DFT results

* Al$_{2}$BeSiN$_{4}$ (No. 121): r²SCAN formation energy from the elements -1.5 eV per atom
* Rb3KO2 (C2/m): r2SCAN+SOC valence-band spin splitting 0.00 meV, valence-band spin-splitting coefficient α 0.00 eV Å, SOC-induced conduction-band spin splitting 0.00 meV, spin-splitting strength α in the conduction band 0.00 eV Å
* Sr2RhPdSn4 (Amm2): r²SCAN Im ε$_{inter}$ at ħω = 3 eV 12, Im ε$_{inter}$ at ħω = 5 eV 6.4
* LaCa$_{4}$B$_{3}$O$_{10}$ (No. 8), at 5 gigapascals: GGA-PBEsol theoretical band gap 4.5 eV
* LiMgN$_{2}$H$_{18}$B$_{3}$ (No. 176): r2SCAN shifted to the HSE06 gap photon energy at which the direct absorption coefficient reaches 1 μm⁻¹ 8.09 eV, theoretical onset–gap separation (E$_{onset}$ − E$_{gap}$) 0.20 eV, photon energy at which the direct absorption coefficient reaches 10 μm⁻¹ 8.35 eV, absorption coefficient at 589 nm from direct transitions 0.00 per μm, theoretical maximum power conversion efficiency of a 0.5 μm thick solar cell from direct absorption 0.0 %
* VK$_{2}$CsCl$_{6}$ (No. 146): r2SCAN+U+rVV10 hole effective mass in the ab plane 23 m₀, c-axis hole mass m$_{h}$,c 35 m₀
* Mn$_{3}$CrSn$_{2}$P$_{6}$O$_{24}$ (No. 1): r2SCAN+U single-crystal elastic constant C24 -13.9 GPa, single-crystal elastic constant C25 -6.2 GPa, single-crystal elastic constant C26 -15.6 GPa, single-crystal elastic constant C34 -5.9 GPa, single-crystal elastic constant C35 -2.2 GPa, single-crystal elastic constant C36 -15.7 GPa
* TiPtGe (P-6m2): LDA atomic volume 15 Å³/atom
* NiBiO$_{3}$ (No. 146): r2SCAN+U first-order pressure coefficient of the electronic gap -36.5 meV/GPa, theoretical V(dE_g/dV) 4.85 eV, theoretical V(∂E$_{g}$^dir/∂V) 0.88 eV, logarithmic volume derivative of the magnetic moment 0.11, modulus of hydrostatic compression 133 GPa
* CH$_{8}$BN (No. 62): r2SCAN+rVV10 N 2p PDOS per atom integrated over occupied states 4.0, VBM-referenced center of mass of the occupied N 2p partial DOS -5.53 eV
* Ag3In2Ga2 (C2/m): r²SCAN mean Bader charge on silver atoms -0.28 e, mean Bader charge on indium atoms 0.33 e, mean Bader charge on gallium atoms 0.08 e
* CrCe$_{2}$Cs$_{2}$Se$_{6}$ (No. 12): r2SCAN+rVV10 mean Bader charge on cesium atoms 0.80 e, mean Bader charge on cerium atoms 1.84 e, mean Bader charge on chromium atoms 1.30 e, mean Bader charge on selenium atoms -1.10 e
* GaCaSb (No. 63): r2SCAN+rVV10 electric field gradient V$_{zz}$ at Ca 0.83 ×10²¹ V/m², asymmetry parameter η of the Ca EFG tensor 0.47, size of the Ca NMR quadrupolar coupling C$_{Q}$ 0.815 MHz, Ca NQR frequency ν$_{NQR}$ (highest line) 0.171 MHz, electric field gradient V$_{zz}$ at Ga 6.81 ×10²¹ V/m², asymmetry parameter η of the Ga EFG tensor 0.85
* CuTi$_{2}$As$_{3}$ (No. 115): r²SCAN density of states at the Fermi level 0.52 per eV per atom
* Bi28Mo2O47 (P1), Sb on Mo's site: the study of a defect (r2SCAN, against HSE06's band edges) defect formation enthalpy at mid-gap E$_{F}$ under the growth conditions most favourable to the defect -1.74 eV
* FeTiSi$_{2}$ (No. 71): r²SCAN Ti 3d partial density of states at the Fermi level per eV per Ti atom 0.73, Fe 3d partial density of states at the Fermi level per eV per Fe atom 0.67, Si 3p partial density of states at the Fermi level per eV per Si atom 0.10
* KAsO$_{3}$(001) (No. 19), terminated by O over K: r²SCAN energy of filled surface states above the top of the valence band 0.22 eV, mean in-plane tensile surface stress 0.1 N/m
* GaAgI$_{4}$ (No. 82): r2SCAN shifted to the HSE06 gap+SOC ordinary refractive index at 589 nm 2.23, refractive index at 589 nm for light polarized along c 2.24
* W$_{2}$NiMgO$_{8}$ (No. 1), for T = 600 K: r2SCAN+U median mean free path of heat carriers 16 nm, v$_{median}$ of heat-carrying phonons 2.7 km/s, median heat-carrier lifetime 5.1 ps
* La3Cu2Ag2 (C2/m): r²SCAN bare conduction-electron plasma energy E$_{p}$ 3.00 eV, lowest principal unscreened plasma frequency 2.45 eV, lowest plasmon energy ħω_pl 11.16 eV, plasmonic figure of merit −ε′/ε″ at 633 nm 0.88, fraction of incident sunlight absorbed by an opaque specimen 36 %, daylight transmittance of a 10 nm film 42 %
* Ga$_{3}$Cu$_{4}$La$_{2}$Si (No. 115): r²SCAN Ga 4s PDOS per atom integrated over occupied states 1.3, normalized first moment of the occupied Ga 4s projected density of states about E$_{F}$ -6.35 eV, Ga 4p PDOS per atom integrated over occupied states 2.5, normalized first moment of the occupied Ga 4p projected density of states about E$_{F}$ -2.48 eV, Si 3p PDOS per atom integrated over occupied states 3.0, normalized first moment of the occupied Si 3p projected density of states about E$_{F}$ -3.18 eV
* SrPtSb (P-6m2): r2SCAN+rVV10 worst-axis ρ$_{0λ}$ 210 ×10⁻¹⁶ Ω m²
* HfCuRbTe$_{2}$S (No. 63): r2SCAN+rVV10 size of the Cu NMR quadrupolar coupling C$_{Q}$ 15.8 MHz, Cu NQR frequency ν$_{NQR}$ (highest line) 8.59 MHz, electric field gradient V$_{zz}$ at Hf -6.30 ×10²¹ V/m², asymmetry parameter η of the Hf EFG tensor 0.03, size of the Hf NMR quadrupolar coupling C$_{Q}$ 514 MHz, Hf NQR frequency ν$_{NQR}$ (highest line) 110 MHz
* AgCs$_{5}$Cl$_{4}$ (No. 139): HSE06 atomic volume 46 Å³/atom